Q: What does SCAN+rVV10 give for TaTiHf2Nb2Si4 [P2/m]?
A: The formation enthalpy is -0.8 eV/atom.

Task: estimate the r2SCAN+U result for KVHBP2O9 [P-1].
Answer: elastic stiffness constant C11 144 GPa, elastic stiffness constant C12 39.4 GPa, elastic stiffness constant C13 46.8 GPa, elastic stiffness constant C22 80.3 GPa, elastic stiffness constant C23 56.9 GPa and elastic stiffness constant C33 141 GPa

Q: What does r2SCAN+rVV10 give for LaMg3As3 [R-3]?
A: The formation enthalpy is -1.1 eV/atom.

Q: What does DFT (r2SCAN) give for TaNb14Mo [P4/mmm]?
A: The Ta 5d contribution to N(E_F) in states per eV per Ta atom is 1.23, the Nb 4d contribution to N(E_F) in states per eV per Nb atom is 1.15 and the Mo 4d contribution to N(E_F) in states per eV per Mo atom is 0.86.

Task: estimate the DFT (r2SCAN) result for Zr2CrPd9 [P4/mmm].
Answer: shear modulus G 80.1 GPa, Young's modulus of elasticity 208 GPa, Poisson's ratio ν 0.30, volumetric mass density 10.5 g/cc, modulus of hydrostatic compression 174 GPa and universal elastic anisotropy (A_U) 0.33

Q: What does r2SCAN+rVV10 give for CaLa2N [R-3m]?
A: The Ca 3d contribution to N(E_F) in states per eV per Ca atom is 0.70, the La 5d contribution to N(E_F) in states per eV per La atom is 0.75, the La 4f contribution to N(E_F) in states per eV per La atom is 0.094 and the N 2p contribution to N(E_F) in states per eV per N atom is 0.18.

Task: estimate the DFT (r2SCAN) result for Ni6SnS2 [I4mm].
Answer: occupation n_3d per Ni atom 8.9, nickel 3d band centre (filled states only, Fermi level at zero) -2.07 eV, occupation n_5s per Sn atom 1.4, tin 5s band centre (filled states only, Fermi level at zero) -9.09 eV, occupation n_5p per Sn atom 3.1 and tin 5p band centre (filled states only, Fermi level at zero) -4.81 eV

Task: estimate the DFT (r2SCAN) result for BaCu3Ga2 [Cmcm].
Answer: abs. cross section per particle volume (small sphere in water, 400–700 nm) 18 μm²/μm³ and abs. cross section per particle volume (small sphere in water, 700–1350 nm) 5.4 μm²/μm³

Q: What does r2SCAN+rVV10 give for Mg2Al2Te2Se3 [P-3m1] (at 300 K)?
A: The median phonon group velocity (heat-carrying modes, κ_max direction) is 1.7 km/s and the median lifetime of heat-carrying phonons along the direction of highest thermal conductivity is 11 ps.

Q: What does DFT (r2SCAN) give for wurtzite SiC (600 K)?
A: The frequency at which the normalised accumulated lattice thermal conductivity reaches 50% is 201 cm^-1 and the frequency at which the normalised accumulated lattice thermal conductivity reaches 90% is 400 cm^-1.

Q: What does DFT (r2SCAN) give for BaSrMo2O6 [Fm-3m]?
A: The largest atomic magnetic moment is 0.80 Bohr magnetons, the J_s is 0.00 T, the modulus of the electron spin polarization P(E_F) is 0.00 % and the magnetic energy difference ΔE = E_other − E_FM (lowest-energy other order) is -111 meV per magnetic atom.

Task: estimate the DFT (r2SCAN) result for Ti3AgC [Pm-3m].
Answer: Ti-site V_zz -11.6 ×10²¹ V/m², quadrupole asymmetry parameter for titanium 0.00, Ti quadrupolar coupling magnitude 69.3 MHz, highest NQR transition frequency for Ti 14.8 MHz, Ag-site V_zz 0.00 ×10²¹ V/m² and C-site V_zz 0.00 ×10²¹ V/m²

Q: What does HSE06 + spin-orbit coupling give for mobile electrons in Sn2Te5 [C2/m]?
A: The max. power factor/τ (Seebeck magnitude ≥ 100 μV/K, T = 300 K) is 2.3 ×10¹⁰ W/(m K² s) and the max. power factor/τ (Seebeck magnitude ≥ 100 μV/K, T = 600 K) is 35 ×10¹⁰ W/(m K² s).

Task: estimate the r2SCAN+rVV10 result for Li8Cu8B9C30N9I16 [P2] (gap: HSE06, wavelength: 589, thickness: 500).
Answer: calculated Kane energy at the minimum direct band gap 3.26 eV

Q: What does hybrid DFT (HSE06) give for A15 V3Rh?
A: The calculated band gap is 0.0 eV.
In experiments on it, the band gap is 0 eV (A15, a metal, no gap).

Q: What does r2SCANh give for Zn4SeSTe2 [Ama2]?
A: The calculated band gap is 2.0 eV.